[r2SCAN] ScCmO3 (Pnma, No. 62): zz component of the Sc electric-field-gradient tensor in its principal axis system = -0.95 ×10²¹ V/m², EFG asymmetry parameter η at the Sc site = 0.79, abs(CQ) for Sc = 5.07 MHz, position of the highest-frequency peak in the scandium NQR spectrum = 1.01 MHz
[r2SCAN+rVV10] AgICl5 (P-1, No. 2): zz component of the I electric-field-gradient tensor in its principal axis system = -172 ×10²¹ V/m², EFG asymmetry parameter η at the I site = 0.01, abs(CQ) for I = 2859 MHz, position of the highest-frequency peak in the iodine NQR spectrum = 858 MHz
[r2SCAN+rVV10] KTl3Sb2Se6 (C2/m): zz component of the K electric-field-gradient tensor in its principal axis system = -2.08 ×10²¹ V/m², EFG asymmetry parameter η at the K site = 0.43, abs(CQ) for K = 3.03 MHz, position of the highest-frequency peak in the potassium NQR spectrum = 1.56 MHz, zz component of the Sb electric-field-gradient tensor in its principal axis system = -11.7 ×10²¹ V/m², EFG asymmetry parameter η at the Sb site = 0.07
[r2SCAN] NaAg2RhF6 (R-3, No. 148): zz component of the Na electric-field-gradient tensor in its principal axis system = 0.44 ×10²¹ V/m², EFG asymmetry parameter η at the Na site = 0.00, abs(CQ) for Na = 1.11 MHz, position of the highest-frequency peak in the sodium NQR spectrum = 0.553 MHz, zz component of the Ag electric-field-gradient tensor in its principal axis system = 6.44 ×10²¹ V/m², EFG asymmetry parameter η at the Ag site = 0.00
[r2SCAN] NiSnS (Pca2_1, No. 29): zz component of the Ni electric-field-gradient tensor in its principal axis system = -2.03 ×10²¹ V/m², EFG asymmetry parameter η at the Ni site = 0.84, abs(CQ) for Ni = 7.97 MHz, position of the highest-frequency peak in the nickel NQR spectrum = 4.43 MHz, zz component of the Sn electric-field-gradient tensor in its principal axis system = 15.0 ×10²¹ V/m², EFG asymmetry parameter η at the Sn site = 0.33
[r2SCAN] Na3Cd4F12 (Im-3): zz component of the Na electric-field-gradient tensor in its principal axis system = 2.20 ×10²¹ V/m², EFG asymmetry parameter η at the Na site = 0.26, abs(CQ) for Na = 5.53 MHz, position of the highest-frequency peak in the sodium NQR spectrum = 2.79 MHz, zz component of the Cd electric-field-gradient tensor in its principal axis system = 3.32 ×10²¹ V/m², EFG asymmetry parameter η at the Cd site = 0.00
[r2SCAN] K3AgF4 (I4/mmm, No. 139): zz component of the Ag electric-field-gradient tensor in its principal axis system = -5.73 ×10²¹ V/m², EFG asymmetry parameter η at the Ag site = 0.00
[r2SCAN+rVV10] RbCdSnBr6 (P-31c, No. 163): zz component of the Sn electric-field-gradient tensor in its principal axis system = -0.30 ×10²¹ V/m², EFG asymmetry parameter η at the Sn site = 0.01, zz component of the Br electric-field-gradient tensor in its principal axis system = -21.4 ×10²¹ V/m², EFG asymmetry parameter η at the Br site = 0.92, abs(CQ) for Br = 160 MHz, position of the highest-frequency peak in the bromine NQR spectrum = 90.2 MHz
[r2SCAN] Cu5GaAl2 (I4/mmm, No. 139): zz component of the Ga electric-field-gradient tensor in its principal axis system = 0.73 ×10²¹ V/m², EFG asymmetry parameter η at the Ga site = 0.00, abs(CQ) for Ga = 3.02 MHz, position of the highest-frequency peak in the gallium NQR spectrum = 1.51 MHz, zz component of the Al electric-field-gradient tensor in its principal axis system = -0.32 ×10²¹ V/m², EFG asymmetry parameter η at the Al site = 0.00
[r2SCAN] SrRh4As2 (P4_2/mnm, No. 136): zz component of the Sr electric-field-gradient tensor in its principal axis system = -4.75 ×10²¹ V/m², EFG asymmetry parameter η at the Sr site = 0.41, abs(CQ) for Sr = 35.0 MHz, position of the highest-frequency peak in the strontium NQR spectrum = 5.75 MHz, zz component of the Rh electric-field-gradient tensor in its principal axis system = -4.85 ×10²¹ V/m², EFG asymmetry parameter η at the Rh site = 0.56
[r2SCAN+U] Fr3VOF5 (I4mm): zz component of the V electric-field-gradient tensor in its principal axis system = 0.91 ×10²¹ V/m², EFG asymmetry parameter η at the V site = 0.00, abs(CQ) for V = 1.14 MHz, position of the highest-frequency peak in the vanadium NQR spectrum = 0.244 MHz, zz component of the O electric-field-gradient tensor in its principal axis system = -2.50 ×10²¹ V/m², EFG asymmetry parameter η at the O site = 0.00
[r2SCAN] Cu4Zn5Ga (C2/m, No. 12): zz component of the Ga electric-field-gradient tensor in its principal axis system = 11.4 ×10²¹ V/m², EFG asymmetry parameter η at the Ga site = 0.01, abs(CQ) for Ga = 47.1 MHz, position of the highest-frequency peak in the gallium NQR spectrum = 23.5 MHz